| formula | space group | system | theory | remark | calculated smallest direct gap [eV] | measured |
|---|---|---|---|---|---|---|
| (100)-oriented Ga4GeSb2Te surface | No. 121 | 15.1 Å thick layer | HISS | - | 0.871 | - |
| C4H12I4N2 | P-1 | - | evGW@r2SCAN | - | 4.583 | - |
| HgGeS | No. 156 | - | GGA-PBEsol | - | 1.325 | - |
| tetragonal PbTiO3 | P4mm | -3.6% uniaxial strain along [100] | AM05 | - | 2.621 | - |
| NiAs-type beryllium selenide | - | external pressure of 2 GPa | GW (G₀W₀@r2SCAN) | - | 3.487 | BeSe (zincblende, F-43m) at ambient pressure: smallest direct gap 5.5 eV (direct gap at zone centre) |
| C14H16Cl2N2O6 | No. 2 | external pressure of 4 GPa | HSE06+D3(BJ) | - | 2.382 | - |
| ScAlO2Cl2 | Pmm2 | - | HSE06+D3 | - | 5.621 | - |
| Cu2HgGeS2Te2 | Fmm2 | on the lattice of Cu2HgSnS2Te2 | HSE | doubtful | 0.600 | - |
| (001)-oriented Ra2PdO3 surface | No. 71 | 13.5 Å thick layer | MGGAC | - | 1.063 | - |
| CsCdCuSe2 | Cmme | on the lattice of CsMgCuSe2 | DD-RSH-CAM | - | 3.801 | - |
| Na2H2SSe | Pm | - | revPBE0 | - | 4.802 | - |
| Mg4ZnS3Se2 | R3m | -1% biaxial strain in the (0001) plane | rSCAN | - | 2.783 | - |